Calculated properties

| Formula | Symmetry | Method | Result |
|---|---|---|---|
| CsCl-type RuTa | - | r2SCAN | conventional cell volume 31.52 Å³; number of formula units Z 1; volume per atom 15.76 Å³ |
| Ti2Ge3Si | Pmma | r2SCAN | unit cell volume 187.2 Å³; number of formula units Z 2 |
| Mo7O56P16Ti | P-1 | r²SCAN+U | unit cell volume 1036 Å³; number of atoms in the cell 80 |
| Ge3O13Ta2Zn2 | P-1 | r2SCAN | volume of the conventional unit cell 417.6 Å³; number of atoms in the cell 40 |
| C2HfN3Zr4 | I4/mmm | SevenNet-0 (machine-learned potential) | cell volume 250.3 Å³; number of formula units Z 2 |
| LaRh3B2 | P6/mmm | r2SCAN | volume of the conventional unit cell (Z = 1) 81.84 Å³ |
| CdGa2ZnZr8 | P422 | HSE06 | unit cell volume 250.3 Å³; number of formula units Z 1 |
| CGe4Si4Sn | R3m | PET-MAD-S 1.6 (machine-learned potential) | unit-cell volume (hexagonal axes) 610.4 Å³; number of atoms in the cell 30; volume per atom 20.35 Å³ |
| CdLu2O6Ti | R3 | r2SCAN | unit-cell volume (hexagonal axes, Z = 3) 376.5 Å³ |
| Sb2TiAlO6 | Pmm2 | PBEsol | volume of the conventional unit cell (Z = 1) 121.1 Å³; volume per atom 12.11 Å³ |
| Au3Ba4Sn31 | R3m | r2SCAN | unit cell volume (hexagonal axes) 4087 Å³; number of atoms in the cell 114 |
| As2HgNa2Rb2 | R-3m | PBEsol+SOC | cell volume V (hexagonal axes) 731.8 Å³; number of formula units Z 3; volume per atom 34.85 Å³ |